Simulation summary

TiFeNiAl in F4̄3m | r2SCAN | elastic constant C11: 267 GPa | elastic constant C12: 116 GPa | elastic constant C44: 119 GPa
Gd₂Be₂GeO₇ in P4̄2₁m | r2SCAN | in-plane (ab) hole effective mass: 22 m₀ | hole effective mass along [001]: 8.4 m₀
Cu₃Ni₄NbO₁₂ in Im3̄ | r2SCAN+U | real part ε1 of the complex permittivity for 633 nm light: 2.4 | absorptive part ε2 of the complex permittivity for 633 nm light: 4.0
In₂Ge₂Te in I4₁/amd | r2SCAN+rVV10 | magnetic moment: 0.00 μB/atom